DFT results

crystal & symmetry & case & theory & remark & result & measured \\
\hline
β-Ti3Au & Pm-3n & - & hybrid DFT (HSE06) & - & formation energy from the elements -0.34 eV atom⁻¹ & - \\
MgPSeS2 & C2/m & n-type carriers & r²SCAN with spin–orbit coupling & - & largest ratio of power factor to scattering time at 300 K 12 ×10¹⁰ W/(m K² s); largest ratio of power factor to scattering time at 600 K 32 ×10¹⁰ W/(m K² s); largest ratio of power factor to scattering time at 900 K 53 ×10¹⁰ W/(m K² s) & - \\
Ti2In & Cmcm & - & DFT (r2SCAN) & - & lowest optical-branch frequency at the BZ center (negative for an imaginary mode) 29.12 cm⁻¹ & - \\
SrAu2S2 & I41/amd & phosphorus substitutional on sulfur (P_S) & r²SCAN+rVV10 with HSE06 band edges & - & zero-phonon transition energy for electron capture by the q = 0 defect 1.45 eV; lattice relaxation energy for electron capture by the 0 charge state 0.28 eV; average phonon energy ⟨ħω⟩ for electron trapping at a defect of charge 0 27 meV; Huang–Rhys factor S (lower bound, electron capture, q = 0) 10.4; classical barrier for nonradiative electron capture in the 0 charge state 1.22 eV; peak emission energy Eem for electron capture at charge 0 (if radiative) 1.17 eV & - \\
Mn3Os2Si & Immm & (132) surface & DFT (r2SCAN) & - & WF 4.79 eV & - \\
Cu3AsSeS3 & Cm & electrons & HSE06 with spin–orbit coupling & - & largest ratio of power factor to scattering time at 300 K 4.1 ×10¹⁰ W/(m K² s); largest ratio of power factor to scattering time at 600 K 13 ×10¹⁰ W/(m K² s); largest ratio of power factor to scattering time at 900 K 24 ×10¹⁰ W/(m K² s) & - \\
SiAsS & P-1 & - & r²SCANh & - & magnetic moment per atom 0.00 μB/atom & - \\
SrMgPt2Al & I-4m2 & - & DFT (r2SCAN) & metallic, and in good metals electrons carry most of the heat & B/G ratio 2.91; vl 3.93 km s⁻¹; transverse sound velocity 1.91 km s⁻¹; average elastic wave velocity vm 2.14 km s⁻¹; Debye temp. 233 K; κL,min 0.57 W/mK & - \\
Cr2Pd9Cu & P4/mmm & - & DFT (r2SCAN) & - & 3d-projected electron count per Cr site in the occupied bands 4.8; occupied Cr 3d band center relative to the Fermi level -1.82 eV; 4d-projected electron count per Pd site in the occupied bands 9.3; occupied Pd 4d band center relative to the Fermi level -2.76 eV; 3d-projected electron count per Cu site in the occupied bands 9.8; occupied Cu 3d band center relative to the Fermi level -2.00 eV & - \\
SiAs & I4mm & - & r²SCAN+rVV10 & - & average volume per atom 18.3 Å3/atom & - \\
K2Li14Zr3O14 & Immm & evaluated at temperature T = 300 K & DFT (r2SCAN) & - & third- to second-order force ratio F3/F2 in percent at classical thermal displacements 18; four-phonon share of heat-carrying phonon scattering in per cent 13; off-diagonal contribution to lattice thermal conductivity in percent 27 & - \\
SrLaRh & P3m1 & - & r²SCAN+rVV10 & - & absolute value of the nuclear quadrupole coupling constant of lanthanum 4.26 MHz; highest nuclear quadrupole resonance frequency of lanthanum 0.912 MHz; principal component of the electric field gradient at the rhodium site -1.45 ×10²¹ V/m²; EFG asymmetry parameter η at the Rh site 0.00 & - \\
MgFeCrO4 & P4122 & evaluated at temperature T = 600 K & r²SCAN+U & - & single-grain lattice thermal conductivity κl (a axis, 100 nm grain) 8.4 W/mK; κL ∥ b (within one 100 nm grain) 8.4 W/mK; κL ∥ c (within one 100 nm grain) 8.8 W/mK & - \\
BaPd2S4 & P21/m & - & GW (G₀W₀@r²SCAN) & - & calculated smallest direct band-gap energy Eg,dir 1.88 eV; quasiparticle residue at the top of the valence band 0.73; quasiparticle weight at the conduction band minimum 0.74; calculated band-gap energy (incl. SOC) 1.74 eV; calculated Eg^dir (with SOC) 1.82 eV & - \\
Pb2SrCaS4 & P2/m & - & PET-MAD-S 1.6 (machine-learned potential) & - & bulk modulus K 55 GPa & - \\
Th3P4-type La3S4 & - & - & DFT (PBEsol) & - & square-wire resistivity ρ (w = 8 nm, T = 300 K) 261.0 uOhm cm & - \\
orthorhombic SnSe & Pnma & shear strain of +3.6% between the [100] and [010] directions & DFT-LDA & - & median of the optical transition energies 2.591 eV; directional harmonic mean hole mass ⟨1/mh*⟩⁻¹ 0.208 m0; E_strained − E_unstrained 1.407 meV atom⁻¹; shear stress 0.483 GPa & unstrained SnSe (orthorhombic, distorted NaCl, Pnma): hole mass = 0.15 m_e \\
PSF3 & P21/c & - & r²SCAN+rVV10 & - & minimum P–F interatomic distance 1.54 Å; minimum P–S interatomic distance 1.87 Å & - \\
Cd2Hg6S5Se3 & P3m1 & - & PET-OMat-S+D3(BJ) (machine-learned potential) & - & shear modulus (VRH average) 14.98 GPa; VRH-averaged elastic modulus E 41.05 GPa; C11 73.61 GPa; C12 45.68 GPa; C13 37.85 GPa; C33 83.78 GPa & - \\
Ti2ZnN & Cmcm & - & DFT (r2SCAN) & - & L* value 78; CIELAB a* -2; b* 3; CIE 1976 a,b chroma 3 & - \\
CaMo2O4 & I41/amd & - & BEEF-vdW & - & lowest optical-branch frequency at the BZ center (negative for an imaginary mode) -221.0 cm⁻¹ & - \\
CdCON2H4Cl2 & P-1 & fluorine substitutional on oxygen (F_O), at the chemical potentials of the host's decomposition phases & r²SCAN+rVV10 with HSE06 band edges & - & E_form at the VBM (q = +1) -0.83 eV; E_form at the VBM (q = -1) 5.13 eV & - \\
C4H6ClCuN10 & P2/c & - & r²SCAN+rVV10 & - & average Bader volume of Cu 12.8 Å^3; average Bader volume of C 7.6 Å^3; average Bader volume of N 12.7 Å^3; average Bader volume of H 6.4 Å^3; average Bader volume of Cl 32.5 Å^3 & - \\
Sr2NiAgAs4 & Amm2 & - & DFT (r2SCAN) & - & L* value 71; CIELAB a* 3; b* 6; CIE 1976 a,b chroma 7 & - \\
SrIrO3 & R-3c & - & DFT (r2SCAN) & - & bare conduction-electron plasma energy Ep 2.26 eV; lowest bare plasma energy over all polarisations 2.13 eV; energy of the lowest plasmon mode 1.10 eV; spectral width of the transmission window above the plasmon 0.00 eV; solar energy absorption of an opaque layer 66 %; visible light transmittance of a 10 nm film 48 % & - \\
Sr3Au9In2 & Immm & - & DFT (r2SCAN) & - & plasma frequency ωp 4.25 eV; Fermi velocity vF (rms) 6.97 ×10⁵ m/s; ρλ 20.6 ×10⁻¹⁶ Ω m²; smallest principal plasma frequency 3.60 eV; max. plasma freq. 5.00 eV; best-axis ρλ 15.3 ×10⁻¹⁶ Ω m² & - \\
LaWN3 & R3c & - & DFT (r2SCAN) & - & bulk modulus K 182 GPa & - \\
LaMg2Ga2 & P4/mmm & - & DFT (r2SCAN) & - & interband contribution to ε2 at 0.5 eV 52; interband contribution to ε2 at 0.75 eV 34; interband contribution to ε2 at 1 eV 22; interband contribution to ε2 at 1.25 eV 34; interband contribution to ε2 at 1.5 eV 27; interband contribution to ε2 at 2 eV 13 & - \\
Cs4Cu3F10 & C2 & - & DFT (r2SCAN) & - & G 13.8 GPa; Young's modulus E 36.2 GPa; Poisson's ratio 0.31; calculated density 4.86 g/cm³; bulk modulus B 31.2 GPa; elastic anisotropy (universal index) 0.35 & - \\
MgCuAs & Pnma & (410) surface & r²SCAN+rVV10 & - & surface energy γ 0.82 J m⁻² & - \\
Ga2S3 & I41md & n-type carriers & HSE06 with spin–orbit coupling & - & largest ratio of power factor to scattering time at 300 K 13 ×10¹⁰ W/(m K² s); largest ratio of power factor to scattering time at 600 K 34 ×10¹⁰ W/(m K² s); largest ratio of power factor to scattering time at 900 K 52 ×10¹⁰ W/(m K² s) & - \\
K2WO4 & C2/m & - & hybrid DFT (HSE06) & - & calculated VBM–CBM gap 6.28 eV & - \\